## MgCd3Te4 (Pc)
PET-OMat-S (machine-learned potential) results
cell volume V: 573.9 Å³
number of formula units Z: 2
volume per atom: 35.87 Å³

## Cs2SiF6 (Fm-3m)
r²SCAN results
cell volume V (Z = 4): 696.8 Å³
volume per atom: 19.36 Å³

## Y3Au2In (P4/mmm)
HSE06 results
cell volume V (Z = 1): 146.5 Å³
volume per atom: 24.42 Å³

## zinc-blende CdS (F-43m)
PBEsol, at 300 K with vibrations, on the crystal relaxed again in that results
cell volume V (8 atoms): 198.6 Å³

## Hf2Ge2AsTe (P4mm)
r²SCAN results
cell volume V (6 atoms): 119.0 Å³

## alpha-Sb5O7I
RPBE results
remark: it relaxed far from the starting structure
cell volume V (Z = 4): 1360 Å³

## Ni3In2 (P-3m1)
SG4 results
cell volume V (Z = 1): 76.37 Å³

## Pb2ZrTiO6 (P4mm)
rSCAN results
cell volume V (10 atoms): 136.5 Å³
volume per atom: 13.65 Å³